Calculated properties

## SrInIO₆ (P3̄1c)
HSE06 results
calculated minimum direct band gap: 4.25 eV
calculated band gap including spin-orbit coupling: 4.19 eV
calculated SOC-corrected minimum direct gap: 4.25 eV

## C₁₃H₃₂Br₂N₂O₂ (P1)
HSE06 results
calculated minimum direct band gap: 6.19 eV
calculated band gap including spin-orbit coupling: 6.03 eV
calculated SOC-corrected minimum direct gap: 6.06 eV

## LiGaSiO₄ (Pna2₁)
HSE06 results
calculated minimum direct band gap: 6.25 eV
calculated band gap including spin-orbit coupling: 6.22 eV

## NaAl₂Sb₂O₆F (R32)
HSE06 results
calculated minimum direct band gap: 4.64 eV

## CsHgGaSe₃ (C2/c)
HSE06 results
calculated minimum direct band gap: 2.02 eV

## Si2Se (Cmcm)
r2SCAN results
calculated minimum direct band gap: 0.14 eV

## beta-WO₃ (Pbcn)
HSE06 results
calculated minimum direct band gap: 2.90 eV
calculated band gap including spin-orbit coupling: 2.83 eV
calculated SOC-corrected minimum direct gap: 2.83 eV
experiment: WO3 (P21/c): smallest direct gap = 3.5 eV (direct optical gap, photoelectrochemical), band gap = 2.7 eV (indirect)

## NaPrSnSe3 (C2)
HSE06 results
remark: 4f levels left out
calculated minimum direct band gap: 2.21 eV
calculated band gap including spin-orbit coupling: 2.06 eV

## Mg₂AsI (R3̄m)
HSE06 results
calculated minimum direct band gap: 1.95 eV
calculated band gap including spin-orbit coupling: 1.11 eV
calculated SOC-corrected minimum direct gap: 1.89 eV

## TaOBrCl₂ (C2/m)
HSE06 results
calculated minimum direct band gap: 3.83 eV
calculated band gap including spin-orbit coupling: 3.66 eV
calculated SOC-corrected minimum direct gap: 3.73 eV

## C₉H₁₂N₄O₃ (P1̄)
HSE06 results
calculated minimum direct band gap: 5.22 eV
calculated band gap including spin-orbit coupling: 5.19 eV

## Cs₂S₂ (Immm)
GW (G0W0@r2SCAN) results
calculated minimum direct band gap: 4.15 eV
Z_VBM: 0.78
quasiparticle weight at the conduction band minimum: 0.83
calculated band gap including spin-orbit coupling: 3.93 eV
calculated SOC-corrected minimum direct gap: 4.15 eV